Calculated properties

We ran r2SCAN+rVV10 shifted to the HSE06 gap on FeSb2Se4 (#12) and found that its n(589 nm) nearly ⊥ ab is 3.95, its index of refraction at 589 nm along a principal axis tilted 41° from a is 4.48 and its refractive index at 589 nm in a direction 41° from the b axis is 4.74.

When Bi5CuS8 (bismuth copper sulfide) (#5) is calculated with r2SCAN shifted to the HSE06 gap, the n(589 nm) nearly ⊥ ab is 4.09, the index of refraction at 589 nm along a principal axis tilted 7° from a is 4.43 and the refractive index for 589 nm light polarised parallel to the b-axis is 4.74.

When ZnSrOSe (#62) is calculated with r2SCAN shifted to the HSE06 gap, the index of refraction along a at a wavelength of 589 nm is 2.14, the refractive index for 589 nm light polarised parallel to the b-axis is 2.32 and the n (E ∥ c, λ = 589 nm) is 2.16.

When KCa2PuBr8 (potassium calcium plutonium bromide) (#10) is calculated with r2SCAN+rVV10 shifted to the HSE06 gap, the principal refractive index at 589 nm (axis inclined 30° to c) is 1.71, the index of refraction at 589 nm along a principal axis tilted 30° from a is 1.73 and the refractive index for 589 nm light polarised parallel to the b-axis is 1.74.

When Bi2Ba6AsN (#14) is calculated with r2SCAN+rVV10 shifted to the HSE06 gap, the n(589 nm) nearly ⊥ ab is 3.81, the index of refraction at 589 nm along a principal axis tilted 5° from a is 3.86 and the refractive index for 589 nm light polarised parallel to the b-axis is 4.01.

When Cu2SiTe3 (#43) is calculated with r2SCAN+rVV10 shifted to the HSE06 gap, the index of refraction along a at a wavelength of 589 nm is 3.28, the refractive index for 589 nm light polarised parallel to the b-axis is 3.52 and the n (E ∥ c, λ = 589 nm) is 3.55.

We ran r2SCAN shifted to the HSE06 gap on Cs2Ce(PO4)2 (P-3m1) and found that its n_⊥c (λ = 589 nm) is 1.75 and its n (E ∥ c, λ = 589 nm) is 1.73.

We ran r2SCAN+rVV10 shifted to the HSE06 gap on Cs2MgCdBr6 (R-3m) and found that its n_⊥c (λ = 589 nm) is 1.87 and its n (E ∥ c, λ = 589 nm) is 1.88.